{"formula": "K3CaNp2O9", "sg": "P3m1", "xc": "r2SCAN+U", "n(K 3p) per atom summed over filled states": 6.0, "occupied K 3p band center relative to the valence band maximum [eV]": -11.74, "n(Np 6d) per atom summed over filled states": 1.8, "occupied Np 6d band center relative to the valence band maximum [eV]": -3.10, "n(Np 5f) per atom summed over filled states": 3.5, "occupied Np 5f band center relative to the valence band maximum [eV]": -1.73}